* Ti3Nb2N5 [Immm]: DFT (PBEsol) unit-cell volume 195.8 Å³, number of formula units Z 2
* CuNb [P4/mmm, No. 123]: HISS unit-cell volume 29.70 Å³, number of atoms in the cell 2
* CaGa2O4 [P21/m, No. 11]: r2SCAN meta-GGA unit cell volume 164.9 Å³, number of formula units Z 2
* AgBrClLi [P3m1, No. 156]: PBE+D3(BJ) unit cell volume 98.94 Å³, number of formula units Z 1, volume per atom 24.74 Å³
* PbPt4 [I4/m, No. 87]: DFT-LDA conventional cell volume 162.8 Å³, number of formula units Z 2
* Cl2La2MnN2 [I4/mmm, No. 139]: DFT (PBEsol) unit cell volume 242.4 Å³, number of atoms in the cell 14, volume per atom 17.31 Å³
* MoRe2PtC2 [P-6m2]: r2SCAN meta-GGA unit-cell volume (Z = 1) 70.62 Å³
* Al2LaRh [Cmcm, No. 63]: MACE-MPA-0 (machine-learned potential) volume of the conventional unit cell (Z = 4) 331.7 Å³